According to r2SCAN meta-GGA, Ru2NiZrB [P4/mmm, #123] has a magnetic moment of 0.18 μB/atom.
According to r2SCAN meta-GGA, ZnPdZr6 [Pm-3, #200] has a bulk modulus K of 108 GPa.
According to r²SCAN+rVV10, BeRb2Br4 [P21/m, #11] has a me* of 0.36 m₀.
According to r²SCAN+U, Ni2TeO6 [P42/mnm] has an unsigned on-site spin magnetic moment (Ni, w/ SOC) of 1.20 μ_B and a total spin magnetic moment with spin-orbit coupling of 2.00 μB per formula unit.
At the MACE-MPA-0 (machine-learned potential) level, Zn3AuPt2 [P4/mmm, #123] shows a softest optical mode frequency at q = 0 (negative if unstable) of 43.87 1/cm.
According to r2SCAN meta-GGA, Ce3BeCrS7 [P63] has an average QTAIM charge of Ce of 1.91 e, an average QTAIM charge of Be of 1.68 e, an average QTAIM charge of Cr of 1.36 e and an average QTAIM charge of S of -1.25 e.
At the PBEsol + SOC level, InSb-IV [Cmcm, #63] shows a Drude plasma energy of 5.8 eV, a ⟨v_F²⟩^(1/2) of 1.00 ×10⁶ m/s, an electron–phonon coupling-weighted log-average phonon energy ħω_log of 7.5 meV, a coupling-weighted RMS phonon energy of 9.7 meV, a λ⟨(ħω)²⟩ of 58 meV² and a median phonon energy weighted by α²F(ω)/ω of 7.8 meV.
At the r²SCAN+rVV10 with HSE06 band edges level, orthorhombic LaFeO3(100)/cubic SrTiO3(110) shows a valence-band edge of LaFeO3 above that of SrTiO3 of 0.65 eV and a conduction-band edge of LaFeO3 above that of SrTiO3 of 0.97 eV.
According to r2SCAN meta-GGA, PaFe2BiO8 [I-4m2, #119] has a Weiss temperature of -373 K.
According to PET-OMat-S (machine-learned potential), Bi2ZnMgLi2 [P-4m2, #115] (cell parameters taken from Li2MgZnSb2) has a softest optical mode frequency at q = 0 (negative if unstable) of 33.88 1/cm.
According to r2SCAN meta-GGA, glassy nickel-zirconium-silicon (57 at.% Ni, 35 at.% Zr and 8 at.% Si) (remark: a learned potential made the glass) has a ρ of 7.64 g/cm3.
At the r2SCAN meta-GGA level, In2Mg4Ac [R-3m, #166] shows a spectral width of the indefinite-permittivity range of 0.00 eV and a mean imaginary part of the interband dielectric function from 800 to 2500 nm of 30.
At the r2SCAN meta-GGA level, Cu3CoTi8 [P4/mmm, #123] shows a number of interstitial electrons per formula unit of 0.58.
According to r2SCAN meta-GGA, InPd4Mg5 [P4/mmm, #123] has a mean imaginary part of the interband dielectric function from 800 to 2500 nm of 36.
According to r2SCAN meta-GGA, the (20-1) surface of WOI2Br [C2/m] has a surface ionisation energy of 5.69 eV.
According to r2SCAN meta-GGA, HfZrPd2 [P4/mmm] has a mean Bader atomic volume of hafnium of 14.6 Å^3, a mean Bader atomic volume of zirconium of 14.3 Å^3 and a mean Bader atomic volume of palladium of 22.3 Å^3.
According to r²SCAN+rVV10, Pmn21 Cu2ZnSiS4(010) on I-42m Cu2CdSiTe4(103) has an ideal work of separation (W_sep) of 0.292 J/m², a minimum distance across the interface d_min of 2.29 Å and an interface dipole potential step ΔV of -0.143 eV.
According to r²SCAN+rVV10, MgTe2F10 [Ibam, #72] has an energy above the convex hull of 55 meV per atom, a cohesive energy of the solid of 3.79 eV atom⁻¹, a mass density of 4.44 g/cm3 and a formation energy per atom including spin-orbit coupling of -2.574 eV atom⁻¹.
According to PET-OMat-S+D3(BJ) (machine-learned potential), Y4C2SeS [R3m, #160] (superlattice, 1/1 stacking) has a cell volume per atom of 19.2 Å3/atom.
At the DFT (PBEsol) level, MoV3 [P4/mmm, #123] shows a softest optical mode frequency at q = 0 (negative if unstable) of 207.8 1/cm, a phonon-limited basal-plane resistivity at 300 K of 18.60 μΩ·cm, a 300 K lattice-scattering resistivity along c of 17.95 μΩ·cm, an electron-phonon coupling strength λ of 1.015 and an electron mean free path at 300 K of 2.821 nm.
At the r²SCAN+rVV10 level, tetragonal SnO2(100) on a hexagonal AlN(10-10) substrate shows an ideal work of separation (W_sep) of 2.76 J/m², a minimum distance across the interface d_min of 1.82 Å and an interface dipole potential step ΔV of 2.12 eV.
At the r2SCAN meta-GGA level, the (11-1) Cr4La3SrO12 surface [Cm, #8] (top layer 1.5 O (out of 2 O), then 2 Cr, 2 O and La2O4) shows a work function Φ of 4.94 eV.
At the r²SCAN with HSE06 band edges level, P-site Si (SiP) in SrGe2P2 [P42mc, #105] shows an ε(−/0) − Ev of 0.35 eV and an Ec − ε(−/0) of 0.77 eV.
According to PET-OMat-S (machine-learned potential), LaIn2BiTe2S2 [P2/m] has a formation energy from the elements of -0.75 eV atom⁻¹.
According to r²SCAN+rVV10, KPbCu2Br6 [P1] has a cell volume per atom of 26.6 Å3/atom.
At the a learned potential, on a structure that the potential relaxed and DFT didn't level, BeCaO2 [I-42d, #122] shows a MLIP-relaxed volume (no DFT relaxation) of 10.04 Å3/atom, a ΔEf with both energy and relaxation from an ML potential instead of DFT of -3.016 eV atom⁻¹ and an energy relative to competing phases from a machine-learning potential, on a geometry optimized with the potential but not with DFT of 205 meV per atom.
According to r²SCAN + SOC, electrons in brownmillerite-type In2Sr2O5 has a Seebeck coefficient at 300 K and a carrier concentration of 1e+18 cm⁻³ of -350 μV K⁻¹, a Seebeck coefficient at 300 K and a carrier concentration of 1e+19 cm⁻³ of -166 μV K⁻¹ and a Seebeck coefficient at 300 K and a carrier concentration of 1e+20 cm⁻³ of -47 μV K⁻¹.
At the Boltzmann equation in PET-MAD, on a structure that the potential relaxed and DFT didn't level, LiLuPt3Be13 [P3m1] (temperature: 300) shows a mean LTC at 300 K (phonon Boltzmann equation, machine-learned force field) of 3.60 W/(m K), a highest principal lattice thermal conductivity at 300 K from the Peierls–Boltzmann equation with a machine-learned force field of 4.09 W/(m K), a lattice thermal conductivity along the least conductive direction at 300 K (BTE, machine-learned potential) of 2.63 W/(m K), a ratio of maximum to minimum directional lattice thermal conductivity at 300 K from the Boltzmann transport equation with a machine learning interatomic potential of 1.55, a κL,avg (300 K, isotopically pure, BTE, MLIP) of 3.62 W/(m K) and an average phonon linewidth-to-frequency ratio at 300 K from the Boltzmann transport equation with a machine-learned interatomic potential of 1.85 %.
According to r²SCAN+rVV10 with HSE06 band edges, Ba-site La (LaBa) in Ba2Li2SbAs [P-6m2, #187] (remark: further charges may be stable) has a no. of unpaired electrons for defect charge +1 of 0.00 and a no. of unpaired electrons for defect charge 0 of 1.
According to B3LYP, monazite-type CrSrO4 (geometry: r2SCAN) has a calculated minimum direct energy gap of 4.61 eV.
According to DFT-LDA, AlInZr2 [P4/mmm, #123] ((100) plane strained biaxially by +1%) has a softest optical mode frequency at q = 0 (negative if unstable) of 100.7 1/cm.
At the r2SCAN meta-GGA level, Ca2(BO3)Cl [P21/c] (at 600 K) shows a phononic part of the thermal conductivity of 2.0 W/(m K), a lattice thermal conductivity κ_pure of isotopically pure material of 2.1 W/(m K), a κ_lat (grain size 100 nm) of 1.8 W/(m K), a thermal diffusivity α (lattice only) of 0.81 mm²/s, a volumetric heat capacity at constant volume of 2.48 MJ/(m³ K) and a heat-capacity-weighted anharmonic phonon linewidth as a percentage of frequency of 3.9.